First-principles data

Task: estimate the r²SCAN+rVV10 result for tetragonal cadmium thorium selenide CdTh5Se4 (I4/m, tetragonal).
Answer: decomposition energy (negative if stable) 62 meV/atom

Q: What does r2SCAN give for rhombohedral lutetium tungsten carbide LuWC2 (R-3m, rhombohedral) (remark: with spin-orbit coupling)?
A: The decomposition energy (negative if stable) is 53 meV/atom.

Q: What does r²SCAN+rVV10 give for monoclinic zirconium platinum antimonide Zr2PtSb4 (P2_1/m, monoclinic)?
A: The decomposition energy (negative if stable) is 98 meV/atom and the density of states at the Fermi level is 0.42 per eV per atom.

Q: What does r2SCAN give for orthorhombic lead technetium oxide PbTcO3 (C222_1, orthorhombic) (remark: with spin-orbit coupling)?
A: The decomposition energy (negative if stable) is 72 meV/atom.

Q: What does r²SCAN+rVV10 give for rhombohedral nickel tin telluride Ni3SnTe4 (R3m, rhombohedral)?
A: The decomposition energy (negative if stable) is -3 meV/atom and the density of states at the Fermi level is 0.43 per eV per atom.

Task: estimate the r2SCAN result for PdPtCdPb (Cmcm) (remark: with spin-orbit coupling).
Answer: decomposition energy (negative if stable) 53 meV/atom

Task: estimate the r2SCAN result for orthorhombic bismuth indate (Pna2_1, orthorhombic) (remark: with spin-orbit coupling).
Answer: decomposition energy (negative if stable) 33 meV/atom

Task: estimate the r²SCAN+rVV10 result for cubic potassium hafnium rhenium oxide K2HfReO6 (Fm-3m, cubic).
Answer: decomposition energy (negative if stable) -12 meV/atom

Q: What does r2SCAN give for tetragonal Co3O2F4 (P4_2/mnm, tetragonal)?
A: The decomposition energy (negative if stable) is 34 meV/atom.

Q: What does r²SCAN+U give for monoclinic manganese vanadium oxide MnV5O12 (Pm, monoclinic)?
A: The decomposition energy (negative if stable) is 38 meV/atom.

Task: estimate the r²SCAN+rVV10 result for trigonal NiAlAsSe (P3m1, trigonal).
Answer: decomposition energy (negative if stable) 80 meV/atom and density of states at the Fermi level 0.30 per eV per atom

Q: What does r2SCAN give for orthorhombic BeScAlTiO6 (Pna2_1, orthorhombic)?
A: The decomposition energy (negative if stable) is 6 meV/atom.

Q: What does r²SCAN+rVV10 give for trigonal cesium yttrium zirconium nitride CsY3Zr5N9 (P3m1, trigonal)?
A: The decomposition energy (negative if stable) is 33 meV/atom and the density of states at the Fermi level is 0.18 per eV per atom.

Q: What does r2SCAN give for CsSeO2F (Pnma)?
A: The decomposition energy (negative if stable) is -39 meV/atom.

Task: estimate the r2SCAN result for monoclinic Ba2Ca2MgSi2N6 (C2/c, monoclinic).
Answer: decomposition energy (negative if stable) 29 meV/atom

Q: What does r2SCAN give for orthorhombic iron nickel silicide Fe2Ni3Si3 (Cmcm, orthorhombic)?
A: The decomposition energy (negative if stable) is 27 meV/atom and the density of states at the Fermi level is 0.33 per eV per atom.